DFT results

- KLi2SbI6 [No. 148]: r²SCAN+rVV10 ΔHf -1.01 eV/atom
- In2Ga3As3S3 [Pmm2], electrons: HSE06 with spin–orbit coupling (S²σ/τ)_max at T = 300 K 1.7 ×10¹⁰ W/(m K² s), (S²σ/τ)_max at T = 600 K 6.7 ×10¹⁰ W/(m K² s), (S²σ/τ)_max at T = 900 K 16 ×10¹⁰ W/(m K² s)
- TaNbPt14 [No. 123], neutral vacancy on the Pt sublattice (site 1 of 5), 32-atom cell, from the pure elements: SevenNet-l3i5 (machine-learned potential) defect formation energy 0.54 eV
- W3TeS5 [No. 189], start: r²SCAN: GW (G0W0@r²SCAN) theoretical band gap 1.23 eV
- YRuIrGe2 [No. 119]: r2SCAN shear modulus G 81.2 GPa, modulus of elasticity 208 GPa, lateral contraction ratio ν 0.28, theoretical density 9.97 g/cm^3, B 157 GPa, elastic anisotropy index Aᵁ 0.11
- Mg2PbSnTe4 [P2/m]: PET-OMAD-S (machine-learned potential) atomic volume 29.0 Å3/atom
- LiBeSc5V2N8 [No. 156]: r2SCAN highest magnetic moment on any atom 1.40 μ_B, μ0M 0.00 T, magnitude of the spin polarisation of the Fermi-level density of states 0.00 %, energy change from FM to the most stable non-FM ordering -94 meV per magnetic atom
- B-diniobium pentoxide, substitutional Cr on the Nb site: HSE06 (remark: further charges may be stable) E_ZPL (electron capture, initial charge -1) 2.12 eV, structural relaxation energy after a defect of charge -1 captures an electron 1.35 eV, mean phonon energy ħω for electron capture at q = -1 78 meV, lower bound on the electron–phonon coupling strength (Huang–Rhys S) for electron capture at defect charge -1 17.3, classical ΔEb for nonradiative electron capture at charge -1 0.11 eV
- Ca2TiMoO6 [No. 14]: r²SCAN+U Curie–Weiss θ -18 K
- C10H10BrO5P [No. 2]: r²SCAN+rVV10 n-type DOS effective mass 7.9 mₑ, 300 K effective density of conduction-band states NC 5.5e+20 cm^-3, spacing of the two lowest CBs 0.18 eV, hole effective mass 4.2 mₑ, hole density-of-states effective mass 4.5 mₑ, effective density of states in the valence band at 300 K 2.4e+20 cm^-3
- Na2Fe3Cl8 [No. 148]: r²SCAN+U shifted to the HSE06 gap n∞ 1.75, optical permittivity ε_opt 3.05, index of refraction n for 589 nm light 1.78, zero-frequency electronic birefringence Δn(0) 0.023, birefringence at 589 nm 0.026, Abbe number 35
- Rb6MgS4 [No. 186]: r²SCAN+rVV10 root-mean-square displacement of Rb along one axis at 298 K 0.156 Å, root-mean-square displacement of Mg along one axis at 298 K 0.119 Å, root-mean-square displacement of S along one axis at 298 K 0.134 Å
- Ru2RhNi [P2/m]: SevenNet-l3i5 (machine-learned potential) lowest optical-branch frequency at the BZ center (negative for an imaginary mode) 46.77 cm^-1
- TaCoNi4 [No. 216]: r2SCAN mean atoms-in-molecules (AIM) charge on Ta 1.42 e, mean atoms-in-molecules (AIM) charge on Co 0.07 e, mean atoms-in-molecules (AIM) charge on Ni -0.37 e
- Tl2MnCl2Br4 [I4/mmm], neutral Cl interstitial, 36-atom cell: PBEsol maximum local spin moment 2.830 μ_B
- Na4AgF5 [Immm], Na on Ag's site, in the growth that favours it most: r²SCAN with HSE06 band edges (remark: Its formation energy is below zero at every Fermi level, so either the crystal takes up this defect in bulk, or a competing phase that would limit it isn't listed) formation energy (EF = Eg/2) -0.15 eV